TbAg3Te3 [R-3] by r2SCAN+rVV10 -> bulk modulus 43 GPa
La₂O₇Ti₂ pyrochlore, (111) facet by r²SCAN (remark: may be polar) -> surface energy 1.14 J/m2
Ga₂La₂Pd [C2/m] by r²SCAN -> volume 23.5 Å³/atom
Ag₇Au₂ [P-31m] by r²SCAN -> reflectance (450 nm) 74 %, reflectance (550 nm) 94 %, reflectance (633 nm) 95 %, reflectance (650 nm) 95 %
Ni2MnRhO6 [R3] by r2SCAN+U -> magnetisation 0.72 T, spin polarisation at Fermi level 100 %
BOS [P1], hole-type charge carriers by HSE06 with spin–orbit coupling -> highest power factor over relaxation time (300 K) 4.4 ×10¹⁰ W/(m K² s), highest power factor over relaxation time (600 K) 13 ×10¹⁰ W/(m K² s), highest power factor over relaxation time (900 K) 23 ×10¹⁰ W/(m K² s)
CsK₂O₈P₂Sc [P-3m1], hole-type charge carriers by r2SCAN with spin–orbit coupling -> Seebeck coefficient at 600 K (doping 1e+18 per cm³) 830 μV/K, Seebeck coefficient at 600 K (doping 1e+19 per cm³) 632 μV/K, Seebeck coefficient at 600 K (doping 1e+20 per cm³) 433 μV/K, Seebeck coefficient at 600 K (doping 1e+21 per cm³) 234 μV/K
GaCrMoO6 [P42nm] by r2SCAN+U -> volume 10.3 Å³/atom
Ag₇Ge [Fm-3m], +1% isotropic strain within the (001) plane by SOGGA -> volume 16.5 Å³/atom
RuRh4 [R-3m] by r²SCAN -> shear modulus 174 GPa, Young's modulus 436 GPa, Poisson ratio 0.25, density 12.5 g/cm³, hydrostatic bulk modulus 293 GPa, universal anisotropy index 0.30
Ba2Zn2P2O [C2/m] by r2SCAN with spin–orbit coupling (remark: The undoped crystal's own electrons and holes change the coefficient by 10 μV/K or more up to 10¹⁸ per cm³ at 900 K, and the second set's often at heavier doping and lower temperature too. Those values hang on the gap, and on giving electrons and holes the same relaxation time. r2SCAN usually makes a gap too narrow. HSE06 gives these bands a gap of 1.61 eV) -> undoped Seebeck coefficient with scattering by density of states (600 K) -944 μV/K, undoped Seebeck coefficient with scattering by density of states (900 K) -660 μV/K
GeI₄Yb [C2/m] by r2SCAN+rVV10 -> energy of formation -1.02 eV/atom
η-CCr₃Nb₃ by r²SCAN -> shear modulus 133 GPa, Young's modulus 340 GPa, Poisson ratio 0.27, density 7.81 g/cm³, hydrostatic bulk modulus 250 GPa, universal anisotropy index 0.00
CuFSrTe [P4/nmm], Tb_Sr by HSE (remark: 4f levels left out) -> transition level above valence band (+1/0) 1.91 eV, transition level below conduction band (+1/0) 0.63 eV, transition level above valence band (0/-1) 2.02 eV, transition level below conduction band (0/-1) 0.52 eV
Cu₃F₈Rb₂ [C2/m] by r²SCAN -> volume 16.4 Å³/atom
Fd-3m LiZn(111) on R-3m B(10-11) by r2SCAN+rVV10 -> shortest distance across 2.08 Å, interface dipole -1.52 eV
AlO₆ScY₂ [P2₁/c] by r²SCAN -> bulk over shear modulus 1.87, longitudinal sound speed 8.10 km/s, transverse sound speed 4.52 km/s, mean sound speed 5.03 km/s, Debye temperature 670 K, minimum lattice thermal conductivity 1.9 W/(m K)
fcc Pt(111)/monoclinic Ir₄Si₅(100) stack by r2SCAN+rVV10 -> work of separation 3.63 J/m², shortest distance across 2.28 Å, contact potential 1.06 eV
Ag₂Ta [Cmcm] by HISS -> volume 17.3 Å³/atom
Ir₃MgNb₂Sb₃ [Cc], 121Sb Mössbauer spectroscopy by r²SCAN -> mean isomer shift against InSb 2.74 mm/s
HfRh4In3 [I4/mmm] by r2SCAN+rVV10 -> energy of formation -0.72 eV/atom
tetragonal W₅Si₃(101)/cubic K₂Se(111) stack by r2SCAN+rVV10 -> shortest distance across 2.58 Å, interface dipole 3.25 eV
Co₇Cr [Fm-3m] by GGA-PBEsol (remark: doubtful) -> density of states within about 0.4 eV of the Fermi level 1.317 states/eV per atom, spin polarisation near the Fermi level -37.61 %, largest spin moment on one atom 1.605 μB
Mg₅PdZn₄ [P4/mmm] by r²SCAN -> states at the Fermi level per eV per atom of its element (Pd 4d) 0.12, states at the Fermi level per eV per atom of its element (Zn 3d) 0.004
CaAuF4 [I4/mcm] by r²SCAN -> shear modulus 30.6 GPa, Young's modulus 81.8 GPa, Poisson ratio 0.33, density 6.14 g/cm³, hydrostatic bulk modulus 80.8 GPa, universal anisotropy index 0.15
Bi₂SrZr [R-3m] by r2SCAN+rVV10 -> interband ε2 (0.5 eV) 4.8, interband ε2 (0.75 eV) 20, interband ε2 (1 eV) 24, interband ε2 (1.25 eV) 22, interband ε2 (1.5 eV) 18, interband ε2 (2 eV) 8.1
GaNbO₄ [C2/m] by HSE -> shortest distance from O to its first shell of neighbours 1.783 Å, longest distance from O to its first shell of neighbours 2.173 Å
Hf₃Se₄ [P6₃/m] by r²SCAN -> nearest neighbours (Hf–Se) 2.66 Å
Sc2SnO [Pnma] by r²SCAN -> resistivity times mean free path along worst axis 61.2 ×10⁻¹⁶ Ω m², spin polarisation of current -6 %
V0.75Cr0.25O2 [Pmma], random alloy by HSE -> computed band gap 1.57 eV
AuBa₂Si [R3m] by HSE -> bulk modulus 16 GPa
PdCu9Au2 [P4/mmm] by r²SCAN -> mean interband ε2 from 800 to 2500 nm 50